Calculated properties

Task: estimate the r²SCAN + spin-orbit coupling result for negative charge carriers (e⁻) in strontium gallium tantalate (#87).
Answer: (S²σ/τ)_max at T = 300 K 11 ×10¹⁰ W/(m K² s), (S²σ/τ)_max at T = 600 K 30 ×10¹⁰ W/(m K² s) and (S²σ/τ)_max at T = 900 K 41 ×10¹⁰ W/(m K² s)

Q: What does r²SCAN + spin-orbit coupling give for holes in Bi3InO7 (#20) (remark: The undoped crystal's own electrons and holes change the coefficient by 10 μV/K or more up to 10¹⁹ per cm³ at 300 K, up to 10²⁰ at 600 K and up to 10²¹ at 900 K, and the second set's often at heavier doping and lower temperature too. Those values, of which some even have their sign reversed, hang on the gap, and on giving electrons and holes the same relaxation time. r2SCAN usually makes a gap too narrow. HSE06 gives these bands a gap of 0.39 eV)?
A: The (S²σ/τ)_max at T = 300 K is 27 ×10¹⁰ W/(m K² s), the (S²σ/τ)_max at T = 600 K is 32 ×10¹⁰ W/(m K² s) and the (S²σ/τ)_max at T = 900 K is 22 ×10¹⁰ W/(m K² s).

Q: What does HSE06 + spin-orbit coupling give for holes in Ba5Se4S (Immm)?
A: The maximum PF/τ at 300 K with a Seebeck coefficient of at least 100 μV/K in magnitude is 9.6 ×10¹⁰ W/(m K² s).

Q: What does HSE06 + spin-orbit coupling give for negative charge carriers (e⁻) in Ba9Ge4O (#87)?
A: The (S²σ/τ)_max at T = 300 K is 5.2 ×10¹⁰ W/(m K² s), the (S²σ/τ)_max at T = 600 K is 15 ×10¹⁰ W/(m K² s) and the (S²σ/τ)_max at T = 900 K is 22 ×10¹⁰ W/(m K² s).